First-principles data

BaCu4SbAs2 in P4/mmm, No. 123; r²SCAN; quadrupole coupling size (Cu): 17.8 MHz; highest NQR line (Cu): 8.98 MHz; field gradient Vzz (As): 5.62 ×10²¹ V/m²; field gradient's asymmetry (As): 0.00; quadrupole coupling size (As): 42.3 MHz; highest NQR line (As): 21.1 MHz
LaPtCuAl5 in Imm2, No. 44; r²SCAN; quadrupole coupling size (Cu): 3.43 MHz; highest NQR line (Cu): 1.72 MHz
Cs4NpS4 in I-42m, No. 121; r2SCAN+rVV10; quadrupole coupling size (S): 5.77 MHz; highest NQR line (S): 2.89 MHz
CsNaNpCl6 in P-31c, No. 163; r2SCAN+U; quadrupole coupling size (Na): 0.319 MHz; highest NQR line (Na): 0.160 MHz; field gradient Vzz (Cl): 4.97 ×10²¹ V/m²; field gradient's asymmetry (Cl): 0.37; quadrupole coupling size (Cl): 9.81 MHz; highest NQR line (Cl): 5.02 MHz